DFT results

Q: What does r2SCAN give for NaEuAsS$_{4}$ [Ama2]?
A: The shortest As–S distance is 2.19 Å, the shortest Na–S distance is 2.71 Å and the shortest Eu–S distance is 2.91 Å.

Q: What does r2SCAN with HSE06 band edges give for substitutional F on the Te site (F$_\text{Te}$) in Cu$_{2}$TiTe$_{3}$ [C2/m] (4i Wyckoff site with reduced coordinates (0.42, 0, 0.64)) (remark: further charges may be stable)?
A: The N$_{unpaired}$ (q = +1) is 0.00 and the N$_{unpaired}$ (q = 0) is 1.

Task: estimate the r2SCAN+rVV10 result for KBeCl3 [C2/m].
Answer: stiffness matrix element C$_{44}$ 12.6 GPa, stiffness matrix element C$_{55}$ 8.6 GPa, stiffness matrix element C$_{66}$ 12.4 GPa, stiffness matrix element C$_{15}$ 2.5 GPa, stiffness matrix element C$_{25}$ -0.5 GPa and stiffness matrix element C$_{35}$ 3.0 GPa

Task: estimate the r2SCAN result for Hf2TaAl [P4/mmm].
Answer: average Bader volume of Hf 17.1 Å³, average Bader volume of Ta 23.0 Å³ and average Bader volume of Al 20.7 Å³

Task: estimate the r2SCAN shifted to the HSE06 gap result for Li3In3RhO8 [R-3m].
Answer: ordinary refractive index at 589 nm 2.13 and real part of the refractive index for E ∥ c at 589 nm 2.32

Q: What does r2SCAN+rVV10 give for NiGa2S4 [P-3m1]?
A: The ratio of bulk modulus to shear modulus is 1.69, the longitudinal acoustic velocity is 4.54 km/s, the transverse wave speed c$_{T}$ is 2.61 km/s, the mean sound speed is 2.90 km/s, the Θ$_{D}$ is 321 K and the theoretical minimum κ$_{L}$ is 0.75 W/m-K.

Q: What does r2SCAN give for Y2ZrRu3 [Cmmm]?
A: The CIE L* is 73, the a* value is 3, the b* is 8 and the chroma C* is 9.

Q: What does r2SCAN give for YAg$_{7}$Zn$_{5}$ [Imm2]?
A: The bare intraband plasma frequency ħω_p is 5.36 eV, the unscreened plasma energy (minimum over polarisation directions) is 5.16 eV, the position of the lowest plasmon resonance is 8.13 eV, the negative of the ratio of the real to the imaginary part of the permittivity at 633 nm is 1.4, the solar absorptance of an opaque sample is 23 % and the visible light transmission (VLT) through a 10 nm film is 33 %.

Q: What does r2SCAN shifted to the HSE06 gap give for Cs2AgCdF6 [I4/mmm]?
A: The calculated absorption onset energy minus bandgap is 0.17 eV, the optical absorption edge at 10 μm⁻¹ (direct transitions only) is 2.74 eV, the direct optical absorption coefficient α at λ = 589 nm is 0.00 per μm and the ideal solar conversion efficiency of a 0.5 micron thick PV cell without phonon-assisted absorption is 10.1 %.

Q: What does r2SCAN give for Mg$_{3}$Si$_{9}$B$_{36}$C [R3m]?
A: The stiffness matrix element C$_{11}$ is 385 GPa, the stiffness matrix element C$_{12}$ is 85.3 GPa, the stiffness matrix element C$_{13}$ is 59.4 GPa, the stiffness matrix element C$_{33}$ is 343 GPa, the stiffness matrix element C$_{44}$ is 101 GPa and the stiffness matrix element C$_{14}$ is -14.6 GPa.

Q: What does r2SCAN give for CuMg$_{2}$InS$_{4}$ [I$\bar{4}$2m]?
A: The largest phonon frequency in the Brillouin zone is 405 cm⁻¹, the highest LO phonon frequency at Γ is 402 cm⁻¹, the first moment of the normalized phonon density of states is 220 cm⁻¹, the Debye characteristic temperature from the first moment of the phonon spectrum is 421 K, the largest frequency gap in the phonon band structure is 23 cm⁻¹ and the vibrational energy at 0 K is 40.9 meV/atom.

Task: estimate the r2SCAN result for Mn$_{2}$Pd$_{9}$As [P4/mmm].
Answer: manganese site moment 4.18 μ_B

Task: estimate the r2SCAN+SOC result for Cu$_{6}$SnWSe$_{4}$S$_{4}$ [Imm2].
Answer: heat of formation -0.44 eV/atom

Task: estimate the rVV10 result for KAsSe$_{2}$ [Cc].
Answer: heat of formation -0.61 eV/atom

Q: What does r2SCAN+rVV10 give for ordered Ba$_{0.5}$Sr$_{0.5}$S [R3m]?
A: The E$_{hull}$ is 85 meV/atom, the crystal binding energy relative to isolated atoms is 4.97 eV/atom and the density is 4.04 g cm⁻³.

Q: What does r2SCAN give for the (110) surface of Y2(CN2)3 [C2/m] (ending in CN2 over Y, from the bulk band edges)?
A: The surface EA is 3.14 eV.